According to PBEsol, ZrTiSi (space group P4/nmm) has a unit cell volume (6 atoms) of 104.3 Å³.